DFT results

r2SCAN+rVV10 shifted to the HSE06 gap predicts that Na2DyHoTe4 (P2/m) has a refractive index at 589 nm normal to the ab plane of 2.74, a RI at 589 nm (along b) of 3.06 and a refractive index n along [100] at λ = 589 nm of 3.06.

r2SCAN shifted to the HSE06 gap gives Cs2YbP2O7 (Cm) a refractive index at 589 nm normal to the ab plane of 1.70, a RI at 589 nm (along b) of 1.72 and a refractive index n along [100] at λ = 589 nm of 1.73.

r2SCAN shifted to the HSE06 gap gives ScLiRbF5 (C2/c) a principal refractive index at 589 nm (axis inclined 12° to c) of 1.40, a refractive index n at 36° from [100] (λ = 589 nm) of 1.42 and a RI at 589 nm (along b) of 1.43.

r2SCAN shifted to the HSE06 gap gives YAgS2O8 (P2_1/m) a refractive index n at 33° from [100] (λ = 589 nm) of 1.67, a RI at 589 nm (along b) of 1.68 and a principal refractive index at 589 nm (axis inclined 38° to c) of 1.72.

r2SCAN shifted to the HSE06 gap gives Mg2B24C (P-4n2) a n_o(589 nm) of 2.90 and a refractive index along the c axis at 589 nm of 2.86.

r2SCAN+rVV10 shifted to the HSE06 gap predicts that ZrTl2Se3 (P2_1/m) has a principal refractive index at 589 nm (axis inclined 3° to c) of 3.52, a RI at 589 nm (along b) of 3.98 and a refractive index nearly perpendicular to (100) at a wavelength of 589 nm of 4.03.

r2SCAN+rVV10 shifted to the HSE06 gap gives YTlI4 (C2/m) a refractive index at 589 nm normal to the bc plane of 2.20, a RI at 589 nm (along b) of 2.24 and a refractive index along the c axis at 589 nm of 2.37.

r2SCAN shifted to the HSE06 gap predicts that VRhO4 (Pnc2) has a refractive index n along [100] at λ = 589 nm of 3.68, a RI at 589 nm (along b) of 4.72 and a refractive index along the c axis at 589 nm of 3.68.

r2SCAN shifted to the HSE06 gap gives SrGa2Ge2O8 (P21/c) a refractive index along the c axis at 589 nm of 1.68, a refractive index at 589 nm normal to the bc plane of 1.69 and a RI at 589 nm (along b) of 1.69.

r2SCAN shifted to the HSE06 gap predicts that MnK2H5 (P4/mmm) has a n_o(589 nm) of 1.77 and a refractive index along the c axis at 589 nm of 2.15.

r2SCAN+rVV10 shifted to the HSE06 gap gives Al2HgCsI8 (P-3) a n_o(589 nm) of 2.45 and a refractive index along the c axis at 589 nm of 2.30.

r2SCAN shifted to the HSE06 gap predicts that Rh2ScSr4O9 (P321) has a n_o(589 nm) of 2.08 and a refractive index along the c axis at 589 nm of 1.71.